| crystal | symmetry | system | method | remark | result |
|---|---|---|---|---|---|
| TlAgNpCl₆ | P3̄1c, No. 163 | - | r2SCAN+rVV10 | - | local magnetic moment on Np 2.88 μ_B |
| As₂SeTe₂ | R3̄m, No. 166 | - | r²SCAN | doubtful: it includes the strain energy of another functional's geometry | heat of formation -0.04 eV per atom |
| CdZn₃Se₄ | P4̄m2, No. 115 | neutral missing Cd atom, Cd-rich | r2SCAN+rVV10 | - | energy of formation 3.31 eV |
| ZrSiS | P4/nmm | - | HSEsol | - | stiffness matrix element C33 261 GPa; stiffness matrix element C44 98.9 GPa; stiffness matrix element C66 144 GPa |
| RhP3O9 | Cc | - | r²SCAN | - | rhodium electric field gradient (V_zz) 0.96 ×10²¹ V/m²; η_Q(Rh) 0.41 |
| C₁₀H₆Br₂AgAt₄N₂ | P1̄, No. 2 | at 1 GPa | r2SCAN+D3(BJ) | - | a 6.643 Å; lattice parameter b 8.668 Å; cell length c 8.598 Å; mass density 4.750 g/cm³; mean nearest-neighbour (NN) spacing 1.494 Å; mean distance between the At site and its first-shell neighbors 2.205 Å |
| Ca₃ZnGe₅O₁₄ | P321, No. 150 | - | r²SCAN | - | C11 136 GPa; C12 79.2 GPa; C13 75.9 GPa; C33 220 GPa; C44 38.7 GPa; C14 7.0 GPa |
| Mg₂GeO₄ | P3̄m1, No. 164 | - | BLYP | - | effective mass of electrons 0.38 m₀ |